SnBrF [P21] by r²SCAN -> unit cell volume 167.5 Å³, number of atoms in the cell 6
hafnium tantalum niobium carbide HfTaNbC3 [P3m1, trigonal] by PET-OMat-S (machine-learned potential) -> unit cell volume 70.14 Å³, number of atoms in the cell 6